| compound | symmetry | system | theory | result |
|---|---|---|---|---|
| SrTiAsF | P4/nmm | - | r²SCAN | reflectance at 450 nm 29 %; reflectance at 550 nm 30 %; reflectance at 633 nm 32 %; reflectance at 650 nm 30 % |
| TiP-type ZrAs | - | - | r²SCAN | interband imaginary permittivity ε″ at 0.5 eV 49; interband imaginary permittivity ε″ at 0.75 eV 40; interband imaginary permittivity ε″ at 1 eV 34; interband imaginary permittivity ε″ at 1.25 eV 31; interband imaginary permittivity ε″ at 1.5 eV 27; interband imaginary permittivity ε″ at 2 eV 15 |
| Zn3Sn2O7 | Cmc21 | at 600 K | r²SCAN | cubic force at classical thermal amplitudes (% of harmonic) 22; percent 4-phonon contribution to τ⁻¹ of heat-carrying phonons 17; Wigner coherence term as a percentage of total κL 27 |
| Ba₅B₃O₉F | Pnma | - | r2SCAN shifted to the HSE06 gap | RI (long-wavelength limit) 1.73; optical dielectric constant 2.98; refractive index n (λ = 589 nm) 1.75; Δn(λ → ∞) 0.017; birefringence at 589 nm 0.018; reciprocal dispersive power 55 |
| GaCo₃ | I4/mmm | - | r²SCAN | perceptual lightness L* 82; a* (CIELAB colour) -2; colour coordinate b* 10; CIELAB chroma 10 |
| PdRuMoO6 | P1 | - | r²SCAN | density 6.41 g/cm3; E_hull (compound itself excluded from the hull) 53 meV atom⁻¹ |
| MnMgSe₂ | R3m | - | r2SCAN+rVV10 | total magnetic moment per atom 0.00 μ_B/atom |
| Ti₂GeO₅ | P2₁/c | - | r2SCAN+U+rVV10 | density 4.41 g/cm3; E_hull (compound itself excluded from the hull) 38 meV atom⁻¹ |
| Ti3Ni4Bi2Sb2 | I-42m | - | HSE06 | calculated bandgap 0.68 eV |
| CdHg₂Te₃ | Cc | - | HSE06+SOC | intrinsic electrical conductivity divided by the relaxation time at 300 K 0.030 ×10¹⁸ per Ω m s; intrinsic electrical conductivity divided by the relaxation time at 600 K 0.35 ×10¹⁸ per Ω m s; intrinsic electrical conductivity divided by the relaxation time at 900 K 0.97 ×10¹⁸ per Ω m s |
| BaPtO2 | Cmcm | - | r2SCAN shifted to the HSE06 gap | RI (long-wavelength limit) 2.28; optical dielectric constant 5.19; refractive index n (λ = 589 nm) 2.48; Δn(λ → ∞) 0.397; birefringence at 589 nm 0.730; direct absorption edge (α = 1 μm⁻¹) 1.89 eV |
| Yb₄OCl₆ | P6₃mc | - | r²SCAN | calculated spin-orbit-corrected direct band-gap energy 0.46 eV |
| TiTa2NbB4 | Pmm2 | - | r²SCAN | unsigned quadrupole coupling constant (QCC) of Nb 23.2 MHz; highest NQR transition frequency for Nb 3.54 MHz |
| (110)-oriented NiCo₄ surface | I4/m | t_film = 11.6 Å | PBEsol | WF 4.40 eV |
| AlLi₃H₆ | R3̄ | - | r²SCAN | αh 2.77; polaron binding energy for holes 360 meV; polaron mass for holes 3.1 m_0; mean energy of the longitudinal polar phonons 125 meV |
| CuNaCl₂ | Pnma | - | r²SCAN | conduction-band effective mass 0.58 m_0 |